* ZrTaC, film, in (110) orientation,, ~9 Å thick, indexed on the ordered crystal's axes, outermost C replaced by Ge: DFT (PBEsol) density of states within about 0.2 eV of the Fermi energy 0.826 states/eV per atom
* 2H-TaSe2 [P63/mmc]: r²SCAN+rVV10 G 27.9 GPa, Young modulus 70.0 GPa, Poisson's ratio 0.25, ρ_calc 8.35 g/cm3, bulk modulus (K) 36.8 GPa, universal elastic anisotropy (AU) 5.5 [experimental value: density = 8.66 g/cm³ (2H); TaSe2 (phase not stated): bulk modulus = 44 GPa]